DFT results

formula  symmetry  functional  remark  result
GeI$_{3}$  R-3  DFT-LDA  -  unit cell volume (hexagonal axes) 914.1 Å³; number of formula units Z 6
RbHgAlF$_{6}$  P312  GGA-PBEsol  -  unit cell volume 158.0 Å³; number of formula units Z 1; volume per atom 17.56 Å³
Sc3In2N5  C2/m  PET-OMat-S (machine-learned potential)  -  unit cell volume (20 atoms) 242.5 Å³
LiThB$_{4}$C$_{4}$  P4/mnc  r²SCAN  -  unit cell volume 209.6 Å³; number of atoms in the cell 20; volume per atom 10.48 Å³
GaAl2P3  Cc  B3LYP  -  unit cell volume 505.2 Å³; number of atoms in the cell 24
Ba2Rh6SnAs  R-3  r²SCAN  -  unit cell volume (hexagonal axes) 630.9 Å³; number of formula units Z 3; volume per atom 21.03 Å³
Hg$_{3}$S$_{2}$Se  P3m1  r²SCAN  -  unit cell volume (Z = 1) 163.1 Å³
Li$_{6}$PN  R-3m  r2SCAN+rVV10  -  unit cell volume (hexagonal axes) 281.8 Å³; number of formula units Z 3
Fe  Fm-3m  revPBE  doubtful  unit cell volume 41.57 Å³; number of atoms in the cell 4
RhTeS2  C2/m  r²SCAN  -  unit cell volume (8 atoms) 169.5 Å³
Al2GeTe  I-42d  HSE  -  unit cell volume (16 atoms) 428.5 Å³
Zr$_{2}$Al  I4/mcm  HSE  -  unit cell volume (12 atoms) 251.7 Å³
TaP  P-6m2  optB88-vdW  -  unit cell volume (2 atoms) 32.05 Å³
tetragonal Ruddlesden-Popper Sr$_{3}$Hf$_{2}$O$_{7}$  I4/mmm  HSE  -  unit cell volume (Z = 2) 352.8 Å³
PbNi3Hf4O12  Pm  PBE+U  -  unit cell volume 242.8 Å³; number of formula units Z 1
InGa$_{3}$N$_{3}$As  P3m1  optB88-vdW  -  unit cell volume 125.9 Å³; number of formula units Z 1; volume per atom 15.74 Å³
Pt$_{8}$Pd$_{2}$ZnHg  I4/mmm  vdW-DF2  -  unit cell volume (24 atoms) 422.4 Å³; volume per atom 17.60 Å³
SrP$_{2}$O$_{6}$  Fdd2  r²SCAN  -  unit cell volume (72 atoms) 1066 Å³; volume per atom 14.81 Å³
SnC  P-3m1  r2SCAN+rVV10  -  unit cell volume (80 atoms) 1853 Å³
Na$_{2}$Ag$_{2}$Cl$_{3}$Br  P4/mmm  r2SCAN+D3(BJ)-ATM  -  unit cell volume (8 atoms) 176.6 Å³; volume per atom 22.07 Å³
MgFeAlO$_{4}$  Imma  optPBE-vdW  not the ground state  unit cell volume 285.6 Å³; number of atoms in the cell 28
TiWN  P3m1  GGA-PBE  -  unit cell volume (Z = 1) 36.77 Å³
Pb$_{4}$Ga$_{4}$GeS$_{12}$  P-42$_{1}$c  BLYP  -  unit cell volume 1163 Å³; number of atoms in the cell 42; volume per atom 27.69 Å³
CsInHf$_{2}$O$_{6}$  P4/mmm  GGA-PBE  -  unit cell volume (10 atoms) 142.7 Å³; volume per atom 14.27 Å³